Computed values

Q: What does HSE06 with spin–orbit coupling give for electrons in Zn2TeSe [Cm]?
A: The thermoelectric power at 900 K and a carrier density of 1e+18 cm⁻³ is -384 μV/K, the thermoelectric power at 900 K and a carrier density of 1e+19 cm⁻³ is -198 μV/K and the thermoelectric power at 900 K and a carrier density of 1e+20 cm⁻³ is -85 μV/K.

Task: estimate the DFT (r2SCAN) result for CsAlF4·2H2O [C2/c, monoclinic].
Answer: elastic stiffness C44 9.2 GPa, elastic stiffness C55 22.3 GPa, elastic stiffness C66 15.1 GPa, elastic stiffness C15 2.8 GPa, elastic stiffness C25 3.9 GPa and elastic stiffness C35 2.2 GPa

Q: What does DFT (r2SCAN) give for FePt2 [P-62m, hexagonal]?
A: The Drude plasma frequency is 5.52 eV, the RMS Fermi velocity is 5.53 ×10⁵ m/s, the ρ0 × λ is 10.2 ×10⁻¹⁶ Ω m², the ħω_p,min is 4.18 eV, the largest intraband plasma frequency is 7.50 eV and the ρ0λ along the best axis is 5.14 ×10⁻¹⁶ Ω m².

Task: estimate the DFT (r2SCAN) result for NiPtPd8Bi2 [C2/m, monoclinic].
Answer: electronic density of states near the Fermi level (within about 0.4 eV) 0.825 states/eV per atom

Task: estimate the DFT (r2SCAN) result for Tm3Au3Sb4 [I-43d, cubic].
Answer: highest polar LO phonon frequency 171 cm⁻¹

Task: estimate the r2SCAN+rVV10 result for CuH2P2O7 [C2/c, monoclinic].
Answer: conduction-band density-of-states effective mass 22 m_e, effective density of states for electrons at room temperature 2.6e+21 cm⁻³, energy of the next same-spin conduction band above the lowest conduction band 3.06 eV, valence-band hole effective mass 11 m_e, hole DOS effective mass 10 m_e and effective density of states in the valence band at room temperature 8.1e+20 cm⁻³

Task: estimate the r2SCAN+rVV10 result for Sr3In2P4 [C2/c, monoclinic].
Answer: number of 5s electrons per indium atom in filled states 1.0, barycentre of the filled part of the In 5s band referenced to the valence band edge Ev -6.52 eV, number of 5p electrons per indium atom in filled states 1.9, number of 3p electrons per phosphorus atom in filled states 4.4 and barycentre of the filled part of the P 3p band referenced to the valence band edge Ev -1.96 eV

Task: estimate the DFT (PBEsol) result for the (100) surface of HfFeP [Pnma] (9.3 Å film).
Answer: surface energy σ 2.71 J m-2